Simulation summary

compound & symmetry & theory & result \\
\hline
C₁₂H₁₁NO₃S₂ & No. 4 & HSE06 hybrid DFT & calculated least direct gap 3.98 eV; calculated band gap with spin-orbit coupling 3.98 eV \\
Ba₇Sc₇F₃₄ & No. 12 & r2SCAN meta-GGA & calculated least direct gap 0.16 eV \\
C₁₂H₁₇PS₃ & No. 4 & HSE06 hybrid DFT & calculated least direct gap 4.20 eV; calculated band gap with spin-orbit coupling 4.13 eV \\
K₂CuPdF₆ & No. 139 & r2SCAN meta-GGA & calculated least direct gap 1.02 eV \\
BiInTe & No. 11 & HSE06 hybrid DFT & calculated least direct gap 0.99 eV; calculated band gap with spin-orbit coupling 0.33 eV \\
CaBi₂S₄ & No. 166 & HSE06 hybrid DFT & calculated least direct gap 1.86 eV; calculated band gap with spin-orbit coupling 1.14 eV; calculated least direct gap with spin-orbit coupling 1.14 eV \\
CdInVCl₆ & No. 5 & HSE06 hybrid DFT & calculated least direct gap 1.67 eV \\
C₃₂H₁₆I₂N₈Sn & No. 2 & HSE06 hybrid DFT & calculated least direct gap 1.42 eV; calculated band gap with spin-orbit coupling 1.40 eV; calculated least direct gap with spin-orbit coupling 1.42 eV \\
PtGa2SiS6 & P-4 & r²SCAN+rVV10 & calculated least direct gap 1.73 eV \\
GaAl3P4 & P21/c & HSE06 hybrid DFT & calculated least direct gap 2.65 eV; calculated band gap with spin-orbit coupling 2.57 eV \\
Y₂HfS₅ & No. 62 & HSE06 hybrid DFT & calculated least direct gap 2.03 eV; calculated band gap with spin-orbit coupling 2.00 eV \\
Ba₂CdSiF₂ & No. 194 & HSE06 hybrid DFT & calculated least direct gap 1.00 eV; calculated band gap with spin-orbit coupling 0.85 eV \\